| Crystal | Space group | Functional | Result |
|---|---|---|---|
| CrSn3(PO4)6 | R3 | r²SCAN | Bader volume averaged over Cr sites 6.0 Å³; Bader volume averaged over Sn sites 9.3 Å³; Bader volume averaged over P sites 2.7 Å³; Bader volume averaged over O sites 15.9 Å³ |
| CsK2 | P63/mmc | r²SCAN | Bader volume averaged over Cs sites 76.4 Å³; Bader volume averaged over K sites 92.2 Å³ |
| V2Ru3Ir3 | P-6m2 | r²SCAN | Bader volume averaged over V sites 8.7 Å³; Bader volume averaged over Ru sites 14.3 Å³; Bader volume averaged over Ir sites 16.1 Å³ |
| hexagonal ErSi2 | - | r²SCAN | Bader volume averaged over Er sites 15.7 Å³; Bader volume averaged over Si sites 19.9 Å³ |
| MgZnNiTi3O9 | P3 | r²SCAN+U | Bader volume averaged over Mg sites 4.7 Å³; Bader volume averaged over Zn sites 8.8 Å³; Bader volume averaged over Ni sites 8.9 Å³; Bader volume averaged over Ti sites 6.9 Å³; Bader volume averaged over O sites 12.3 Å³ |
| PbAl2S4 | Cccm | r²SCAN | Bader volume averaged over Pb sites 25.0 Å³; Bader volume averaged over Al sites 5.1 Å³; Bader volume averaged over S sites 31.6 Å³ |
| BaCo2(PO4)2·H2O | C2 | r²SCAN+U | Bader volume averaged over Ba sites 24.7 Å³; Bader volume averaged over Co sites 9.9 Å³; Bader volume averaged over H sites 1.9 Å³; Bader volume averaged over P sites 2.8 Å³; Bader volume averaged over O sites 14.9 Å³ |
| Ti2VC2 | C2/m | r²SCAN | Bader volume averaged over Ti sites 9.5 Å³; Bader volume averaged over V sites 13.3 Å³; Bader volume averaged over C sites 12.7 Å³ |
| BiRh2O5 | Pnma | r²SCAN | Bader volume averaged over Bi sites 15.8 Å³; Bader volume averaged over Rh sites 11.4 Å³; Bader volume averaged over O sites 10.6 Å³ |
| Sr2BiAlO6 | Fm-3m | r²SCAN | Bader volume averaged over Sr sites 16.0 Å³; Bader volume averaged over Bi sites 11.3 Å³; Bader volume averaged over Al sites 3.2 Å³; Bader volume averaged over O sites 13.2 Å³ |